DFT results

| Crystal | Space group | Method | Result |
|---|---|---|---|
| Cd$_{2}$AuZn$_{3}$ | R$\bar{3}$m, rhombohedral | r²SCAN | unit-cell volume (hexagonal axes) 308.2 Å³; number of formula units Z 3 |
| ScPd$_{2}$Zn$_{3}$ | P4mm, tetragonal | GGA-PBEsol | volume of the unit cell (6 atoms) 90.36 Å³ |
| Ba$_{4}$O$_{3}$ | R$\bar{3}$m, rhombohedral | r²SCAN+rVV10 | unit-cell volume (hexagonal axes) 541.0 Å³; number of atoms in the cell 21 |
| Mn$_{2}$Ir$_{4}$HgGe | R$\bar{3}$m, rhombohedral | r²SCAN | volume of the conventional unit cell (hexagonal axes) 353.7 Å³; number of atoms in the cell 24 |
| Li$_{2}$AgAlN$_{2}$ | Pmn2$_{1}$, orthorhombic | GGA-PBE | conventional cell volume (12 atoms) 128.9 Å³ |
| Mg6PdHf5Br36 | P321 | HSEsol | volume of the conventional unit cell 1481 Å³; number of formula units Z 1 |
| MgSn$_{5}$As$_{4}$ | P$\bar{4}$2m, tetragonal | GGA-PBE | conventional cell volume 305.4 Å³; number of atoms in the cell 10 |
| NiFeSiO4 | Imma | r²SCAN | unit cell volume 269.1 Å³; number of formula units Z 4 |
| rutile TiO2 | P42/mnm | LDA | cell volume 60.26 Å³; number of formula units Z 2 |
| Pd$_{3}$Nb$_{2}$S$_{8}$ | Pbam, orthorhombic | PET-OMat-S (machine-learned potential) | volume of the unit cell 560.8 Å³; number of atoms in the cell 26 |
| CeNiAsN | P4/nmm | r²SCAN | unit cell volume 130.4 Å³; number of formula units Z 2 |
| Y$_{2}$Cu$_{3}$RhB$_{4}$C$_{2}$ | C222, orthorhombic | MACE-MPA-0 (machine-learned potential) | cell volume V 278.0 Å³; number of formula units Z 2 |